Simulation summary

With r2SCAN+U, we obtain for AsCrMnO6 (No. 102) (T = 600 K) a 50% quantile of the κL-weighted phonon frequency distribution of 123 cm-1 and a 90% quantile of the κL-weighted phonon frequency distribution of 285 cm-1.
With r2SCAN meta-GGA, we obtain for Ba5Sr3Ir2 (Ibam) a formation energy per atom of -0.13 eV atom⁻¹.
With r2SCAN+U, we obtain for In2MnO6Ti (No. 146) (remark: without LO-TO splitting) an ω_max(Γ) of 649 cm-1.
With r2SCAN meta-GGA, we obtain for Cu3Sn (No. 194) a sum of the elastic compliance constants s11 and s12 at 0 K of 6.13 1/TPa, an elastic compliance S13 at 0 K of -2.82 1/TPa and an elastic compliance S33 at 0 K of 7.40 1/TPa.
With r2SCAN, from the Fermi surface, we obtain for Al6LaNi (No. 123) a mean plasma frequency of 4.21 eV.
With r2SCAN meta-GGA, we obtain for Bi2CoSc5 (No. 55) a theoretical bandgap of 0.00 eV.
Calculations on AuTe2Y3 (No. 70) with r2SCAN+rVV10 yield a total DOS at the Fermi energy calculated with SOC of 0.67 per eV per atom.
Calculations on C15H8FNO2 (P-1) with r2SCAN+rVV10 yield an average volume per atom of 9.7 Å3/atom.